Computed values

When WMo3S4Se4 (P3m1) is calculated with PBE+D3(BJ), the unit-cell volume is 221.8 Å³ and the number of formula units Z is 1.
We ran DFT (r2SCAN) on AgTi2S4 (C2/c) and found that its unit-cell volume (Z = 4) is 533.1 Å³.
We ran DFT (r2SCAN) on Zr2TiCo2Si3 (zirconium titanium cobalt silicide) (Cmc21) and found that its conventional cell volume (Z = 4) is 472.9 Å³ and its volume per atom is 14.78 Å³.
We ran r²SCAN+rVV10 on BiVC2 (bismuth vanadium carbide) (R3m) and found that its volume of the conventional unit cell (hexagonal axes, 12 atoms) is 206.5 Å³ and its volume per atom is 17.21 Å³.
We ran MACE-MPA-0 (machine-learned potential) on Mn3FeCoPd2Ni (C2/m) and found that its unit cell volume (Z = 2) is 218.9 Å³ and its volume per atom is 13.68 Å³.
When Ba4BiO6 (barium bismuth oxide) (R-3c) is calculated with DFT (PBEsol), the cell volume V (hexagonal axes) is 1226 Å³ and the number of atoms in the cell is 66.
We ran DFT (r2SCAN) on TlZnInI2Br4 (C2) and found that its conventional cell volume (Z = 2) is 639.9 Å³ and its volume per atom is 35.55 Å³.
When PdSi (palladium monosilicide) (P4/nmm) is calculated with MS2, the volume of the conventional unit cell is 55.89 Å³ and the number of formula units Z is 2.
When Hf6CNO (P312) is calculated with MS-B86bl, the unit cell volume (Z = 1) is 138.8 Å³.
When SnSO4 (stannous sulfate) (Pnma) is calculated with r²SCAN+rVV10, the unit cell volume is 331.3 Å³, the number of atoms in the cell is 24 and the volume per atom is 13.80 Å³.
We ran DFT (r2SCAN) on intermetallic Mn3Pd (R-3m) and found that its unit cell volume (hexagonal axes, 36 atoms) is 527.8 Å³.
We ran SevenNet-l3i5+D3(BJ) (machine-learned potential) on TaNb2N3 (tantalum niobium nitride) (Imm2) and found that its cell volume (24 atoms) is 257.7 Å³.
We ran DFT (r2SCAN) on CsB2C4 (P-62m) and found that its unit cell volume is 109.5 Å³ and its number of atoms in the cell is 7.
We ran DFT (PBE) on SrCoIn4 (Pmma) and found that its cell volume V (12 atoms) is 288.2 Å³.
When Li2AgSb (lithium silver antimonide) (Fm-3m) is calculated with DFT (r2SCAN), the cell volume is 283.2 Å³ and the number of formula units Z is 4.
When Cu3MgCo4O12 (Im-3) is calculated with r²SCAN+U, the cell volume (Z = 2) is 349.2 Å³.